Formula, Symmetry, Method, Result
tetragonal Bi2O2Se(101)/orthorhombic Zn2SnO4(001) [spinel (100)] heterojunction, -, r2SCAN+rVV10 with HSE06 band edges, barrier height for holes going from Bi2O2Se to Zn2SnO4 1.34 eV
hexagonal BaCuAs, "P-6m2, no. 187", LDA, lowest zone-center optical phonon frequency (negative if imaginary) 102.1 cm-1